Simulation summary

Calculations on monoclinic Rb$_{3}$PuO$_{4}$(OH)$_{2}$·3H$_{2}$O [#15] with r²SCAN+U yield a NN O–H separation of 0.97 Å, a NN Pu–O separation of 1.85 Å and a NN Rb–O separation of 2.90 Å.
Calculations on orthorhombic Sr$_{2}$In$_{3}$Ge [#25] with r2SCAN yield a NN In–Ge separation of 2.64 Å, a smallest indium–indium separation d$_{min}$ of 2.73 Å, a NN Sr–In separation of 3.53 Å and a NN Sr–Ge separation of 3.54 Å.